Computed values

Within GGA-PBEsol, BeHgMg2S6Zn2 (#5) is found to have a unit cell volume of 483.6 Å³ and a number of formula units Z of 2.